Simulation summary

| formula | symmetry | method | remark | result |
|---|---|---|---|---|
| MnZnTe2 | Pnnm | LDA | another spin order may be lower | total spin moment 2.79 μB per formula unit |
| Tl2MoO6 | C2/c | r²SCAN | - | magnetic moment per formula unit 0.00 μB |
| KNa2BAs2 | I4/mmm | r2SCAN+rVV10 | - | total magnetic moment 0.00 μB per formula unit |
| Li3CrH6 | C2/m | HSEsol | another spin order may be lower | total magnetic moment per formula unit 3.0 μB |
| Sr2BiVO6 | Cmc21 | r²SCAN | - | magnetic moment 0.00 μB/formula unit |
| Eu3S2F4 | I4/mmm | PBE | - | net moment 19.00 μB/formula unit |
| K2Sr8Te9 | R-3m | vdW-DF-cx | - | net moment 0.00 μB per formula unit |
| BaMnFeP2 | I-4m2 | PBEsol+SOC | doubtful | total magnetic moment per formula unit 1.02 μB |
| GaAl4As5 | R3m | HSE06 | - | total spin moment per formula unit 0.00 μB |
| BaPt | Pm-3m | r²SCAN | - | net moment 0.00 μB per formula unit |
| Co4Ni | Immm | PBEsol | - | magnetic moment 7.03 μB/formula unit |
| AlVSe4 | P2/m | LDA (VWN) | - | net magnetic moment per formula unit 0.00 μB |
| Mn2CoGa | F-43m | PBEsol+SOC | doubtful: the run may have ended in a false, metastable or unconverged electronic or spin state | net moment 7.18 μB/formula unit |
| SrRuPb2O6 | P21/c | PBEsol | another spin order may be lower | total magnetic moment 1.70 μB/formula unit |
| FeMn2TiO6 | R3 | HSE06 | another spin order may be lower | net magnetic moment 6.0 μB/formula unit |
| Cs5Rb2Ni2F11 | I4mm | r²SCAN | - | magnetic moment 0.00 μB per formula unit |
| Sc2ZrAs2Se2 | R3m | r2SCAN+rVV10 | - | magnetic moment per formula unit 0.00 μB |
| Li2SrLaMgScN4 | P21 | r²SCAN | - | net moment 0.00 μB per formula unit |
| Sr2HfRuO6 | C2/m | LAK | another spin order may be lower | magnetic moment 2.0 μB/formula unit |
| K16B8O21 | P1 | HSE06 | - | magnetic moment 0.00 μB/formula unit |
| Zr2Au2In | P4/mbm | r²SCAN | - | magnetic moment 0.00 μB per formula unit |
| Cd21PtSe22 | P-1 | HSE06 | - | total magnetic moment 0.00 μB per formula unit |
| B2 TiFe | - | LAK | - | magnetic moment per formula unit 0.75 μB |
| Ca2GeO4 | Fd-3m | r2SCAN+U | - | net magnetic moment 0.00 μB/formula unit |
| MnNi3Ga2 | P-3m1 | r²SCAN | other calculations of this phase find no net moment | magnetic moment 4.62 μB/formula unit |
| LiAc3Bi5 | P63/mcm | r2SCAN+rVV10 | - | magnetic moment per formula unit 0.00 μB |
| K4Fe3GaO8 | Cc | PBE0 | - | magnetic moment 0.00 μB/formula unit |
| Na3MoF6 | P21/c | r2SCAN+U | the magnetic order is undecided | total spin moment per formula unit 3.0 μB |
| KV4O2F5 | Pmm2 | r2SCAN+U | - | total magnetic moment 0.00 μB per formula unit |
| ScTiCr4 | I-4m2 | r²SCAN | - | net magnetic moment per formula unit 0.00 μB |
| LiBaVF6 | P-31c | PBE+U | another spin order may be lower | total spin moment per formula unit 2.00 μB |
| CaVSeO6 | P-31c | r²SCAN | - | net moment per formula unit 0.00 μB |